DFT results

[DFT (PBEsol)] Zr3NbN4 (space group R-3m): volume of the unit cell (hexagonal axes) = 274.6 Å³, number of atoms in the cell = 24, volume per atom = 11.44 Å³